C₁₀H₇Br₃N₂O in P-1
functional: r2SCAN+rVV10
E_hull: 366 meV atom⁻¹
cohesion energy: 4.80 eV atom⁻¹
D_calc: 2.40 g/cm^3

BaRh(BO3)2 in R-3
functional: DFT-r2SCAN
E_hull: 94 meV atom⁻¹
cohesion energy: 5.92 eV atom⁻¹
D_calc: 4.79 g/cm^3

CsNa(NH₂)₂ in P3₂21
functional: DFT-r2SCAN
E_hull: 0.0 meV atom⁻¹
cohesion energy: 3.00 eV atom⁻¹
D_calc: 2.74 g/cm^3

BiScCr2O6 in R3
functional: r2SCAN+U
E_hull: 71 meV atom⁻¹
D_calc: 6.69 g/cm^3
formation enthalpy with spin-orbit coupling: -2.398 eV atom⁻¹

Ra₄PbSe₅ in I4
functional: r2SCAN+rVV10
E_hull: 17 meV atom⁻¹
cohesion energy: 4.25 eV atom⁻¹
D_calc: 6.65 g/cm^3
formation enthalpy with spin-orbit coupling: -1.898 eV atom⁻¹

C₂H₃Cd₂N₃O₅S in C2/c
functional: r2SCAN+rVV10
E_hull: 175 meV atom⁻¹
cohesion energy: 4.35 eV atom⁻¹
D_calc: 3.73 g/cm^3

FeSeO₄ in Pmn2₁
functional: r2SCAN+U
E_hull: 116 meV atom⁻¹
D_calc: 4.51 g/cm^3

CdSe in Pm-3n
functional: r2SCAN+rVV10
E_hull: 139 meV atom⁻¹
cohesion energy: 2.60 eV atom⁻¹
D_calc: 4.50 g/cm^3
experimental value: CdSe (P63mc): cohesive energy = 484 kJ/mol, or 2.51 eV per atom (heats of formation), density = 5.74 g/cm³ (300 K)

SrCa₃N₂I₂ in P3m1
functional: DFT-r2SCAN
E_hull: 10 meV atom⁻¹
cohesion energy: 3.87 eV atom⁻¹
D_calc: 4.28 g/cm^3
formation enthalpy with spin-orbit coupling: -1.343 eV atom⁻¹

C₈H₂₀F₆N₄O₆PRh₂ in P-1
functional: r2SCAN+rVV10
E_hull: 139 meV atom⁻¹
cohesion energy: 4.39 eV atom⁻¹
D_calc: 2.32 g/cm^3

BaIn₂ThTe₄ in P2/m
functional: r2SCAN+rVV10
E_hull: 106 meV atom⁻¹
cohesion energy: 4.07 eV atom⁻¹
D_calc: 6.08 g/cm^3
formation enthalpy with spin-orbit coupling: -1.075 eV atom⁻¹

ZrCl4 in Pca21
functional: r2SCAN+rVV10
E_hull: 0.0 meV atom⁻¹
cohesion energy: 4.41 eV atom⁻¹
D_calc: 2.85 g/cm^3
experimental value: ZrCl4 (P2/c): cohesive energy = 4.28 eV per atom (heats of formation), density = 2.8 g/cm³ (298 K)